With r²SCAN, we obtain for MoSI (space group F4̄3m, cubic) (600 K) a phonon frequency below which 50% of the heat is carried for a grain size of 100 nm of 51 cm^-1 and a phonon frequency below which 90% of the heat is carried for a grain size of 100 nm of 89 cm^-1. Calculations on Pm2O3 (space group P-3m1) (at 600 K) with r²SCAN yield a phonon frequency below which 50% of the heat is carried for a grain size of 100 nm of 87 cm^-1 and a phonon frequency below which 90% of the heat is carried for a grain size of 100 nm of 369 cm^-1. Calculations on Sr₃Cr(BO₃)₃ (space group R3̄, rhombohedral) (300 K) with r²SCAN+U yield a phonon frequency below which 50% of the heat is carried for a grain size of 100 nm of 65 cm^-1 and a phonon frequency below which 90% of the heat is carried for a grain size of 100 nm of 194 cm^-1. With r²SCAN+U, we obtain for CaNi(CO₃)₂ (space group R3̄, rhombohedral) (600 K) a phonon frequency below which 50% of the heat is carried for a grain size of 100 nm of 93 cm^-1 and a phonon frequency below which 90% of the heat is carried for a grain size of 100 nm of 226 cm^-1. With r²SCAN, we obtain for double perovskite NaLa₂RuO₆ (300 K) a phonon frequency below which 50% of the heat is carried for a grain size of 100 nm of 59 cm^-1 and a phonon frequency below which 90% of the heat is carried for a grain size of 100 nm of 172 cm^-1. With r²SCAN, we obtain for GdYScSbO7 (space group Imma) (at 300 K) a phonon frequency below which 50% of the heat is carried for a grain size of 100 nm of 85 cm^-1 and a phonon frequency below which 90% of the heat is carried for a grain size of 100 nm of 410 cm^-1. Calculations on Ba₂SiTe₂S₂ (space group P2₁/m, monoclinic) (300 K) with r²SCAN+rVV10 yield a phonon frequency below which 50% of the heat is carried for a grain size of 100 nm of 37 cm^-1 and a phonon frequency below which 90% of the heat is carried for a grain size of 100 nm of 84 cm^-1. Calculations on Ca₂P₂S₆ (space group P2₁/c, monoclinic) (600 K) with r²SCAN yield a phonon frequency below which 50% of the heat is carried for a grain size of 100 nm of 48 cm^-1 and a phonon frequency below which 90% of the heat is carried for a grain size of 100 nm of 140 cm^-1.